Simulation summary

r²SCAN gives orthorhombic SnLi2TeO6 [No. 34] a calculated non-polar reference's band gap of 2.95 eV.
HSE06 gives La4Ag3Zn [P4/mmm] (at 8 GPa) a volume of 25 Å³ per atom.
r²SCAN gives orthorhombic SnSc2As [No. 63] a nearest neighbours (Sc–As) of 2.63 Å and a nearest neighbours (Sc–Sn) of 2.89 Å.
r²SCAN predicts that rhombohedral ZrPdF6 [No. 148] has a net moment of 0.0 μB per atom.